Computed values

| formula | case | functional | bilayer binding energy [J/m2] |
|---|---|---|---|
| InGaS2 | sheet, two layers, turned 180°, S over Ga | PBE+D3(BJ) | 0.283 |
| cadmium diiodide (CdI2) | atomically thin sheet, double layer, interlayer rotation 180°, I–I eclipsed across the interface | PBE+D3(BJ) | 0.136 |
| InBiPBr | atomically thin sheet, 2L, θ = 180°, Bi atop P | PBE+D3(BJ) | 0.455 |
| InGaSSe | atomically thin sheet, 2L, parallel, top-layer Se over bottom-layer S | PBE+D3(BJ) | 0.196 |
| ordered AlSe0.5S0.5 | atomically thin sheet, 2L, parallel, top-layer Se over bottom-layer S | r²SCAN+D3(BJ) | 0.157 |
| Ge2Sb2S5 | atomically thin sheet, double layer, interlayer rotation 180°, S–S eclipsed across the interface | rev-vdW-DF2 | 0.182 |
| BeSiCS | atomically thin sheet, 2L, parallel, top-layer S over bottom-layer Be | PBE+D3(BJ) | 0.487 |
| moly disulfide (MoS2) | atomically thin sheet, 2L, θ = 180°, S atop Mo | vdW-DF-cx | 0.457 |
| Bi2SeTe2 | atomically thin sheet, double layer, interlayer rotation 180°, Te–Te eclipsed across the interface | LDA | 0.268 |
| stannic sulfide (SnS2) | atomically thin sheet, bilayer, 180° twist, S above subsurface S | LDA | 0.173 |
| PbI2 | sheet, two layers, parallel, I over I | LDA | 0.063 |
| lead monoselenide (PbSe) | atomically thin sheet, bilayer, 180° twist, Pb above a hollow site | rev-vdW-DF2 | 0.284 |
| gallium monosulfide (GaS) | atomically thin sheet, bilayer, parallel stacking, S over S | PET-MAD-S 1.6+D3(BJ) (machine-learned potential) | 0.173 |
| platinum disulphide (PtS2) | atomically thin sheet, bilayer, 180° twist, S above subsurface S | PBE+D3(BJ) | 0.462 |
| WSSe | atomically thin sheet, 2L, parallel, top-layer S over bottom-layer Se | PBE+D3(BJ) | 0.370 |
| HfSSe | atomically thin sheet, 2L, parallel, top-layer S over bottom-layer Se | PBE+D3(BJ) | 0.269 |